DFT results

With r2SCAN, we obtain for HfPd7 in I4/mmm, #139 a formation energy relative to the convex hull of 9 meV/atom, a cohesive energy per atom of 4.87 eV/atom, a density of states at the Fermi level of 0.73 per eV per atom, a bare electronic specific heat coefficient γ of 13.76 mJ/(mol K²), a calculated density of 12.45 g/cc and an E_form (SOC) of -0.489 eV/atom.